We ran DFT-r2SCAN on Ba2SrIn2 in P4/mbm and found that its shortest In–In distance is 2.94 Å, its minimum strontium–indium bond distance d$_{min}$ is 3.64 Å and its minimum barium–indium bond distance d$_{min}$ is 3.75 Å.

When C$_{18}$H$_{22}$CuN$_{4}$O$_{8}$S$_{2}$ in P$\bar{1}$ is calculated with r2SCAN+rVV10, the minimum nitrogen–hydrogen bond distance d$_{min}$ is 1.02 Å, the minimum hydrogen–carbon bond distance d$_{min}$ is 1.08 Å, the minimum carbon–oxygen bond distance d$_{min}$ is 1.22 Å, the shortest C–C distance is 1.38 Å, the minimum oxygen–sulfur bond distance d$_{min}$ is 1.46 Å and the minimum nitrogen–copper bond distance d$_{min}$ is 1.99 Å.